First-principles data

r2SCAN+rVV10 predicts that K2MnS2 (Ibam) has a quadrupole coupling size (Mn) of 14.4 MHz, a highest NQR line (Mn) of 4.22 MHz, a field gradient Vzz (S) of -2.81 ×10²¹ V/m², a field gradient's asymmetry (S) of 0.28, a quadrupole coupling size (S) of 4.72 MHz and a highest NQR line (S) of 2.39 MHz.

hybrid DFT (HSE06) predicts that KZrS2F (Pnma) has a computed band gap of 1.5 eV.

DFT (r2SCAN) gives Ca2NiSn8 (P4/mmm) a unscreened plasma energy of free electrons of 4.53 eV, a least unscreened plasma energy over polarisations of 4.48 eV, a lowest plasmon of 13.52 eV, a plasmonic quality −ε1/ε2 at 633 nm of 1.1, a sunlight absorbed by an opaque piece of 22 % and a daylight through a 10 nm film of 18 %.

r2SCAN+rVV10 predicts that Na3Pm2TmSe6 (C2/m) has a formation energy of -2.0 eV per atom.